Calculations on B27 TiSi with r2SCAN+rVV10 yield a cell volume of 117.3 Å³ and a number of atoms in the cell of 8.
Calculations on ZrCd2 [Fddd] with OFR2 yield a unit-cell volume (Z = 8) of 511.9 Å³.
Calculations on W4S6TeSe [Pm] with rev-vdW-DF2 yield a volume of the unit cell of 231.2 Å³ and a number of atoms in the cell of 12.
With MACE-MPA-0 (machine-learned potential), we obtain for Ta3W3C4 [P3m1] a unit cell volume (Z = 2) of 245.3 Å³ and a volume per atom of 12.27 Å³.
With HSE06, we obtain for La2Ni4GaAl3 [P-4m2] a cell volume V of 175.2 Å³ and a number of atoms in the cell of 10.
With MS-B86bl, we obtain for Hf3N [P6322] a cell volume of 137.8 Å³ and a number of formula units Z of 2.
With PBEsol+D3(BJ), we obtain for Mg4S2SeTe [Amm2] a volume of the unit cell of 408.8 Å³ and a number of formula units Z of 2.
With PBEsol, we obtain for Lu4Al3GaC4 [Cm] a volume of the unit cell of 357.3 Å³ and a number of atoms in the cell of 24.
Calculations on TiSn3O8 [P2] with PBE yield a unit cell volume of 145.1 Å³ and a number of atoms in the cell of 12.
Calculations on zinc-blende BeS [F-43m] with r2SCAN yield a unit-cell volume (8 atoms) of 115.7 Å³.
Calculations on ScInN2 [Pmmn] with MS2 yield a volume of the conventional unit cell (8 atoms) of 96.11 Å³.
With r2SCAN, we obtain for RuTi2O6 [P312] a volume of the conventional unit cell (9 atoms) of 93.00 Å³.
Calculations on Rb2LiBiCl6 [Fm-3m] with r2SCAN yield a cell volume V of 1144 Å³, a number of atoms in the cell of 40 and a volume per atom of 28.61 Å³.
Calculations on LiSO3F [C2/m] with r2SCAN yield a cell volume (24 atoms) of 311.8 Å³.
Calculations on AlPSe2S2 [P222] with r2SCAN+rVV10 yield a conventional cell volume (12 atoms) of 324.6 Å³ and a volume per atom of 27.05 Å³.
Calculations on TiNbAl6 [Cmmm] with r2SCAN yield a volume of the unit cell (48 atoms) of 754.3 Å³ and a volume per atom of 15.71 Å³.